r²SCAN gives Ba3BiO6Rb [R-3c, No. 167] a field gradient Vzz (Rb) of -15.5 ×10²¹ V/m², a field gradient's asymmetry (Rb) of 0.00, a quadrupole coupling size (Rb) of 50.1 MHz, a highest NQR line (Rb) of 25.0 MHz, a field gradient Vzz (Ba) of -16.8 ×10²¹ V/m² and a field gradient's asymmetry (Ba) of 0.18.
r²SCAN predicts that As3Hf2Si [P-4m2, No. 115] has a field gradient Vzz (Hf) of -3.72 ×10²¹ V/m², a field gradient's asymmetry (Hf) of 0.55, a quadrupole coupling size (Hf) of 303 MHz, a highest NQR line (Hf) of 62.9 MHz, a field gradient Vzz (Si) of -8.01 ×10²¹ V/m² and a field gradient's asymmetry (Si) of 0.00.
r²SCAN predicts that Ge2Rh2Y3 [Pbcm, No. 57] has a field gradient Vzz (Rh) of 14.2 ×10²¹ V/m² and a field gradient's asymmetry (Rh) of 0.31.
r²SCAN predicts that Co2Ni2Pt5 [C2/m, No. 12] has a field gradient Vzz (Co) of -3.92 ×10²¹ V/m², a field gradient's asymmetry (Co) of 0.41, a quadrupole coupling size (Co) of 39.8 MHz, a highest NQR line (Co) of 8.37 MHz, a field gradient Vzz (Ni) of 2.24 ×10²¹ V/m² and a field gradient's asymmetry (Ni) of 0.42.